SrV2F12 (space group P-4m2) / r²SCAN+rVV10 / unit cell volume (Z = 1): 219.3 Å³ / volume per atom: 14.62 Å³
CdHgTe2 (space group P-4m2) / DFT-PBEsol / unit-cell volume (4 atoms): 137.7 Å³
Ruddlesden-Popper Sr2TiO4 (space group I4/mmm) / r²SCAN0 / unit cell volume: 187.0 Å³ / number of atoms in the cell: 14
CoRu (space group Pmma) / DFT-r2SCAN / unit-cell volume: 48.52 Å³ / number of formula units Z: 2
TeO2 (space group Pbcn) / DFT-r2SCAN / cell volume (12 atoms): 213.6 Å³ / volume per atom: 17.80 Å³
La3GaO6 (space group Cmc2_1) / DFT-HSE06 / cell volume: 629.2 Å³ / number of formula units Z: 4
FeAl (space group Pm-3m) / DFT-PBEsol / cell volume V: 23.03 Å³ / number of formula units Z: 1 / volume per atom: 11.52 Å³
Sn5C2Si3 (space group R3m) / DFT-HSE06 / unit cell volume (hexagonal axes, 30 atoms): 688.5 Å³ / volume per atom: 22.95 Å³
rock salt TiN / DFT-PBE / unit cell volume: 77.22 Å³ / number of atoms in the cell: 8
GaGe5 (space group P-3m1) / DFT-r2SCAN / unit cell volume (Z = 1): 113.5 Å³
C6H8FNS2 (space group P41) / r²SCAN+D3(BJ)-ATM / unit cell volume (72 atoms): 709.4 Å³
KBi2 (space group Fd-3m) / DFT-r2SCAN / cell volume V: 863.8 Å³ / number of atoms in the cell: 24 / volume per atom: 35.99 Å³